{"formula": "In₄Ga₂As₃P₃", "sg": "P1, no. 1", "xc": "WC", "remark": "doubtful: it includes the strain energy of another functional's geometry", "E_mix (ref. In₂GaP₃ and In₂GaAs₃, both Imm2) [meV atom⁻¹]": 8.522}